Computed values

Calculations on BeVO2(AsO4) (P1) with HSE06 yield a theoretical band gap of 4.86 eV.
Calculations on Hf2PdSb3 (P-4m2) with r2SCAN yield a density of 10.37 g/cm³, an energy above competing phases of 91 meV/atom, a cohesive energy of 4.61 eV/atom and a states at Fermi level of 0.45 per eV per atom.
Calculations on CaCP2 (R-3m) with PBEsol yield a theoretical smallest direct gap of 0.700 eV.
Calculations on YbAuCd (P-62m) with r2SCAN yield a formation energy of -0.71 eV per atom.
With HSE06, we obtain for SrAlTaO5 (C2/c) a magnetic moment of 0.00 μB per atom.
With r2SCAN, we obtain for Cd2As2Te5 (C2) a density of 4.88 g/cm³, an energy above competing phases of 74 meV/atom and a cohesive energy of 2.31 eV/atom.
With MS2, we obtain for ZrAu2In (Fm-3m) (using the ZrCu2In cell parameters) a density of states within about 0.2 eV of the Fermi level of 0.291 states/eV per atom.
Calculations on LiNi2Sn (Fm-3m) with r2SCAN yield a density of states within about 0.2 eV of the Fermi level of 0.605 states/eV per atom and a mean Fermi velocity of 5.375 10⁵ m/s.
In experiments on BeSe (F-43m) at ambient pressure, the band gap is 4.2 eV. Calculations on zinc-blende BeSe (F-43m) (at 6 GPa) with HSE06@PBE yield a theoretical band gap of 3.30 eV.
With r²SCAN+rVV10, we obtain for CsZn4SbO7 (P63mc) a density of 6.33 g/cm³ and a cohesive energy of 4.06 eV/atom.
With HSE06, we obtain for RbVF6 (F-43m) a theoretical band gap of 5.23 eV.
Experiment gives unstrained SiC (3C, F-43m) a smallest direct gap of 5.8 eV (X5v-X1c critical point transition, assigned with band calculation, reflectivity). With HSE06@PBE, we obtain for zinc-blende SiC (+2% strain along the [001] axis, no transverse cell relaxation) a theoretical smallest direct gap of 5.715 eV.
Calculations on BaLaPt2Sb2 (P-3m1) with r2SCAN yield a phonon-limited resistivity at 300 K of 31.6 μΩ cm.
Calculations on ordered Sn0.125Ge0.875S0.25Se0.75 (Pm) (ε_biax = +1.6% in the (001) plane) with PBEsol yield a hole mass (harmonic mean over directions) of 0.593 m_e.
Calculations on a nanosheet of ordered In0.5Ga0.5Se0.5Te0.5 (180°-twisted bilayer, Se-on-In stacking) with PBE+D3(BJ) yield a binding energy of the two layers of 0.298 J/m².
With r²SCAN, for the best-conducting or the mean polarisation, we obtain for Rh2InSn2 (P-3m1) an energy of the lowest plasmon for the best-conducting or the mean polarisation of 13.23 eV.